Computed values

| compound | space group | case | theory | result |
|---|---|---|---|---|
| Pt3CoLa2Ge4 | No. 21 | gold-for-platinum substitution (AuPt) (4-fold site), 1 of 9 replaced | PBEsol+DMFT | max. long-lived d moment (PM state) 0.884 Bohr magnetons; max. instantaneous d moment 1.596 Bohr magnetons |
| BiRuSr2O6 | No. 225 | - | PBEsol+DMFT | max. long-lived d moment (PM state) 2.494 Bohr magnetons; max. instantaneous d moment 2.791 Bohr magnetons |
| RuCr2 | No. 227 | under an applied pressure of 4.5 GPa | PBEsol+DMFT | max. long-lived d moment (PM state) 0.157 Bohr magnetons; max. instantaneous d moment 1.914 Bohr magnetons; quasiparticle mass renormalization 1.229 |
| CoFeSi | No. 62 | (010) biaxial strain, ε = +2.4% | PBEsol+DMFT | max. long-lived d moment (PM state) 0.880 Bohr magnetons; max. instantaneous d moment 1.896 Bohr magnetons; quasiparticle mass renormalization 1.955 |
| Sn2CoCu4Ag | No. 25 | (010) biaxial strain, ε = +2% | PBEsol+DMFT | max. long-lived d moment (PM state) 1.013 Bohr magnetons; max. instantaneous d moment 1.619 Bohr magnetons; quasiparticle mass renormalization 2.213 |
| AlZnFe2 | No. 119 | (100) facet, film thickness 5.4 Å | PBEsol+DMFT | max. long-lived d moment (PM state) 2.364 Bohr magnetons; max. instantaneous d moment 2.603 Bohr magnetons |
| SnAlCo2 | No. 123 | P4/mmm atomic arrangement with 67% mixed pairs | PBEsol+DMFT | max. long-lived d moment (PM state) 0.344 Bohr magnetons; max. instantaneous d moment 1.344 Bohr magnetons; quasiparticle mass renormalization 1.686 |
| Cr2VW2N5 | No. 160 | - | PBEsol+DMFT | max. long-lived d moment (PM state) 2.623 Bohr magnetons; max. instantaneous d moment 2.902 Bohr magnetons |